Simulation summary

| compound | symmetry | theory | result |
|---|---|---|---|
| Fe4DySi2 | Pnnm, #58 | r²SCAN | width of the photon-energy interval showing hyperbolic behaviour 0.00 eV; CIE 1976 a,b chroma 3; CIE 1976 lightness (L*) 76.4; color coordinate a* 2; color coordinate b* 2; minimum principal-axis plasma energy ħω_p,min 2.71 eV |
| Bi8PbSe | Imm2, #44 | r²SCAN+rVV10 | width of the photon-energy interval showing hyperbolic behaviour 0.00 eV; CIE 1976 a,b chroma 1; CIE 1976 lightness (L*) 91; color coordinate a* 0.00; color coordinate b* 1; fraction of incident solar radiation absorbed by a flat surface 25 % |
| Au3Ta | P4/nmm, #129 | r²SCAN | width of the photon-energy interval showing hyperbolic behaviour 0.00 eV; CIE 1976 a,b chroma 5.1; CIE 1976 lightness (L*) 80; color coordinate a* 5; color coordinate b* 2; minimum principal-axis plasma energy ħω_p,min 4.10 eV |
| Nb5Se4 | I4/m, #87 | r²SCAN | width of the photon-energy interval showing hyperbolic behaviour 0.00 eV; CIE 1976 a,b chroma 2; CIE 1976 lightness (L*) 76; color coordinate a* 1; color coordinate b* 2; minimum principal-axis plasma energy ħω_p,min 2.78 eV |